Computed values

Cu2Al3 (I4/mmm)
functional: rMS-RPBEl
unit cell volume: 140.9 Å³
number of atoms in the cell: 10

CdO6PbY2 (R3)
functional: r2SCAN
unit cell volume (hexagonal axes): 430.8 Å³
number of atoms in the cell: 30